## rhombohedral NaTlTi₄P₆O₂₄ (R3̄, rhombohedral)
HSE06 results
cell volume V (hexagonal axes): 1392 Å³
number of atoms in the cell: 108
volume per atom: 12.89 Å³

## Mg5Pd2Zn5 (Immm)
r2SCAN results
cell volume V: 414.2 Å³
number of atoms in the cell: 24

## Rb2Cd8AsP5 (P2/m)
SevenNet-l3i5 (machine-learned potential) results
cell volume V (16 atoms): 426.2 Å³

## rhombohedral Co₁₂TaTi₃ (R3̄m, rhombohedral)
LDA results
cell volume V (hexagonal axes, 48 atoms): 518.4 Å³
volume per atom: 10.80 Å³

## trigonal ZnMgSe₂ (P3m1, trigonal)
PET-OMAD-S (machine-learned potential) results
cell volume V: 96.98 Å³
number of formula units Z: 1
volume per atom: 24.24 Å³

## ZrMoS4 (R3m)
r²SCAN+D3(BJ) results
cell volume V (hexagonal axes, Z = 3): 358.2 Å³

## YGaN2 (P3m1)
PET-OMAD-S (machine-learned potential) results
cell volume V: 58.51 Å³
number of formula units Z: 1

## rock salt VC
LAK results
cell volume V (Z = 4): 72.89 Å³

## coccinite (HgI₂)
r²SCAN+D4 results
cell volume V: 248.0 Å³
number of atoms in the cell: 6

## La4Ni6Pt2SiGe7 (I-42m)
HSE06 results
cell volume V: 693.3 Å³
number of atoms in the cell: 40
volume per atom: 17.33 Å³

## LiBiS2 (I41/amd)
HSE06 results
cell volume V: 343.4 Å³
number of formula units Z: 4

## tetragonal NbBr₂F₂ (I4/mmm, tetragonal)
rev-vdW-DF2 results
cell volume V: 251.0 Å³
number of atoms in the cell: 10
volume per atom: 25.10 Å³